Computed values

- GaAlSb2 [R3m]: r2SCAN meta-GGA electron-phonon coupling λ with 0.1 holes per atom in r2SCAN 0.33, logarithmic mean energy of the phonons that couple with 0.1 holes per atom in r2SCAN 13.6 meV, superconducting temperature by anisotropic theory with 0.1 holes per atom in r2SCAN 0.1 K, superconducting temperature with 0.1 holes per atom in r2SCAN 0.1 K
- chalcopyrite BeSnAs2 [I-42d]: r2SCAN meta-GGA electron-phonon coupling λ with 0.1 holes per atom in r2SCAN 0.40, logarithmic mean energy of the phonons that couple with 0.1 holes per atom in r2SCAN 22.4 meV, superconducting temperature by anisotropic theory with 0.1 holes per atom in r2SCAN 0.7 K, superconducting temperature with 0.1 holes per atom in r2SCAN 0.8 K